DFT results

DFT-r2SCAN run on Fe3CoPd4Ni4 (space group Pmm2) (remark: another spin order may be lower) finished: M_tot = 15.87 μB per formula unit
DFT-r2SCAN run on La2Rh3PdAs4 (space group P-4m2) finished: M_tot = 0.21 μB per formula unit
DFT-r2SCAN run on Cu5Ag (space group P4/mmm) finished: M_tot = 0.00 μB per formula unit
DFT-r2SCAN run on In(TeO3)F (space group P2_1/c) finished: M_tot = 0.00 μB per formula unit